DFT results

Compound  Space group  Method  Remark  Enthalpy of mixing ΔH_mix from the P4/mmm end members PbSnS2 and PbSnTe2 [meV per atom]
Pb2Sn2TeS3  P4/mmm  HSE06 hybrid DFT  doubtful: it includes the strain energy of another functional's geometry  74.95